formula & symmetry & system & theory & remark & result \\
\hline
xenotime-type scandium orthophosphate & - & electrons & HSE06 + spin-orbit coupling & - & maximum PF/τ at room temperature 37 ×10¹⁰ W/(m K² s); maximum PF/τ at 600 K 48 ×10¹⁰ W/(m K² s); maximum PF/τ at 900 K 46 ×10¹⁰ W/(m K² s) \\
DyIr3B2 & No. 191 & negative charge carriers (e⁻) & r²SCAN + spin-orbit coupling & The undoped crystal's own electrons and holes change the coefficient by 10 μV/K or more up to 10²¹ per cm³ at 300 K, up to 10²¹ at 600 K and up to 10²¹ at 900 K, and the second set's often at heavier doping and lower temperature too. Those values hang on the overlap, and on giving electrons and holes the same relaxation time. r2SCAN can close a real gap. In the DFT code and without spin-orbit coupling, HSE06 gives these bands no gap & maximum PF/τ at room temperature 6.8 ×10¹⁰ W/(m K² s); maximum PF/τ at 600 K 17 ×10¹⁰ W/(m K² s); maximum PF/τ at 900 K 29 ×10¹⁰ W/(m K² s) \\
Sc$_2$CdS$_4$ & Fd$\bar{3}$m, No. 227 & holes & HSE06 + spin-orbit coupling & - & peak τ-scaled power factor σS²/τ at room temperature under the constraint abs(S) ≥ 100 μV K⁻¹ 11 ×10¹⁰ W/(m K² s) \\
aluminium oxychloride (AlOCl) & Pmmn, No. 59 & holes & r²SCAN + spin-orbit coupling & - & maximum PF/τ at room temperature 17 ×10¹⁰ W/(m K² s); maximum PF/τ at 600 K 38 ×10¹⁰ W/(m K² s); maximum PF/τ at 900 K 61 ×10¹⁰ W/(m K² s) \\
stannite HgCu$_2$SiTe$_4$ & I$\bar{4}$2m, No. 121 & electrons & HSE06 + spin-orbit coupling & - & maximum PF/τ at room temperature 4.5 ×10¹⁰ W/(m K² s); maximum PF/τ at 600 K 13 ×10¹⁰ W/(m K² s); maximum PF/τ at 900 K 25 ×10¹⁰ W/(m K² s) \\
Ba2Sb2O2Se3 & C2/m & electrons & HSE06 + spin-orbit coupling & - & maximum PF/τ at room temperature 19 ×10¹⁰ W/(m K² s); maximum PF/τ at 600 K 31 ×10¹⁰ W/(m K² s); maximum PF/τ at 900 K 38 ×10¹⁰ W/(m K² s) \\
K$_{2}$ZnGe$_{2}$O$_{6}$ & C222$_{1}$, orthorhombic & electrons in the conduction band & HSE06 + spin-orbit coupling & - & maximum PF/τ at room temperature 2.7 ×10¹⁰ W/(m K² s); maximum PF/τ at 600 K 7.4 ×10¹⁰ W/(m K² s); maximum PF/τ at 900 K 14 ×10¹⁰ W/(m K² s) \\
cadmium telluride (CdTe) & P6$_4$22, No. 181 & electrons & HSE06 + spin-orbit coupling & - & maximum PF/τ at room temperature 1.1 ×10¹⁰ W/(m K² s); maximum PF/τ at 600 K 2.9 ×10¹⁰ W/(m K² s); maximum PF/τ at 900 K 5.3 ×10¹⁰ W/(m K² s) \\
C$_7$H$_7$LaN$_2$O$_8$ & P$\bar{1}$, No. 2 & electrons & r²SCAN + spin-orbit coupling & The electrons are so heavy that they may hop rather than move in bands, which the calculation assumes & maximum PF/τ at room temperature 4.9 ×10¹⁰ W/(m K² s); maximum PF/τ at 600 K 4.5 ×10¹⁰ W/(m K² s); maximum PF/τ at 900 K 3.6 ×10¹⁰ W/(m K² s) \\
L21 AlNbFe$_2$ & - & electrons & r²SCAN + spin-orbit coupling & The undoped crystal's own electrons and holes change the coefficient by 10 μV/K or more up to 10¹⁹ per cm³ at 600 K and up to 10²⁰ at 900 K, and the second set's often at heavier doping and lower temperature too. Those values, of which some even have their sign reversed, hang on the gap, and on giving electrons and holes the same relaxation time & maximum PF/τ at room temperature 49 ×10¹⁰ W/(m K² s); maximum PF/τ at 600 K 91 ×10¹⁰ W/(m K² s); maximum PF/τ at 900 K 110 ×10¹⁰ W/(m K² s) \\
CaSb$_2$O$_4$ & C2/m, No. 12 & electrons & r²SCAN + spin-orbit coupling & - & maximum PF/τ at room temperature 9.6 ×10¹⁰ W/(m K² s); maximum PF/τ at 600 K 27 ×10¹⁰ W/(m K² s); maximum PF/τ at 900 K 45 ×10¹⁰ W/(m K² s) \\
UO$_2$(H$_2$AsO$_4$)$_2$·H$_2$O & C2/c, No. 15 & electrons & HSE06 + spin-orbit coupling & The electrons are so heavy that they may hop rather than move in bands, which the calculation assumes & maximum PF/τ at room temperature 0.39 ×10¹⁰ W/(m K² s); maximum PF/τ at 600 K 0.23 ×10¹⁰ W/(m K² s); maximum PF/τ at 900 K 0.17 ×10¹⁰ W/(m K² s) \\